Simulation summary

Formula, Space group, Method, Result
AlZnPt2, P4/mmm, r²SCAN, maximum ρλ over the transport axes 15.2 ×10⁻¹⁶ Ω m²
ZnPt2RhSc4, R-3m, r²SCAN, maximum ρλ over the transport axes 14.4 ×10⁻¹⁶ Ω m²
Bi8Ni3Ca4, P-4m2, r2SCAN+rVV10, maximum ρλ over the transport axes 96.9 ×10⁻¹⁶ Ω m²
Zn6Ni6Y, Immm, r²SCAN, maximum ρλ over the transport axes 23.8 ×10⁻¹⁶ Ω m²
Sr2IrC, Immm, r2SCAN+rVV10, maximum ρλ over the transport axes 66.6 ×10⁻¹⁶ Ω m²
Cu2La2Si, C2/m, r²SCAN, maximum ρλ over the transport axes 38.6 ×10⁻¹⁶ Ω m²; spin polarisation of the current 2 %
Ga9Ca5, Cmcm, r²SCAN, maximum ρλ over the transport axes 75.5 ×10⁻¹⁶ Ω m²
GaCu2Sc2, Immm, r²SCAN, maximum ρλ over the transport axes 15.0 ×10⁻¹⁶ Ω m²; spin polarisation of the current 1 %
Y2Mg3Ga2, C2/m, r²SCAN, maximum ρλ over the transport axes 26.4 ×10⁻¹⁶ Ω m²
Au5Cu6Si, Immm, r²SCAN, maximum ρλ over the transport axes 16.7 ×10⁻¹⁶ Ω m²
Cu3Ni2Hf2, C2/m, r²SCAN, maximum ρλ over the transport axes 15.9 ×10⁻¹⁶ Ω m²
AlZn3, Pmmm, r²SCAN, maximum ρλ over the transport axes 7.35 ×10⁻¹⁶ Ω m²
NiNb2Si2, Immm, r²SCAN, maximum ρλ over the transport axes 39.8 ×10⁻¹⁶ Ω m²
AuSrGe, P63/mmc, r²SCAN, maximum ρλ over the transport axes 42.6 ×10⁻¹⁶ Ω m²; spin polarisation of the current -7 %
InZn2Pd5, Pbam, r²SCAN, maximum ρλ over the transport axes 19.5 ×10⁻¹⁶ Ω m²
Ca2Rh3IrGa4, P-4m2, r²SCAN, maximum ρλ over the transport axes 37.0 ×10⁻¹⁶ Ω m²